{"compound": "orthorhombic HfMo2W2Zr", "space_group": "Imm2, No. 44", "method": "DFT-PBE", "conventional cell volume (12 atoms) [Å³]": 220.8}
{"compound": "monoclinic CoFeMn4", "space_group": "P21/m, No. 11", "method": "DFT-PBEsol", "remark": "doubtful", "cell volume V [Å³]": 125.6, "number of atoms in the cell": 12}
{"compound": "cubic CLiSc", "space_group": "F-43m, No. 216", "method": "DFT-PBEsol", "volume of the unit cell (12 atoms) [Å³]": 146.1}
{"compound": "tetragonal O3Pt2Zn", "space_group": "I-4m2, No. 119", "method": "DFT-r2SCAN", "conventional cell volume (Z = 2) [Å³]": 151.1}
{"compound": "triclinic Al23B8N32Sn", "space_group": "P1, No. 1", "method": "DFT-r2SCAN", "unit cell volume (128 atoms) [Å³]": 1253}
{"compound": "orthorhombic AuCs2S4V", "space_group": "Fddd, No. 70", "method": "r2SCAN+rVV10", "volume of the unit cell [Å³]": 1876, "number of formula units Z": 8}
{"compound": "monoclinic CsPb2Rb3Sn2", "space_group": "Pm, No. 6", "method": "DFT-PBEsol", "cell volume [Å³]": 339.7, "number of formula units Z": 1, "volume per atom [Å³]": 42.47}
{"compound": "ScVO4", "space_group": "Cmcm", "method": "r2SCAN+U", "unit-cell volume (Z = 4) [Å³]": 312.5}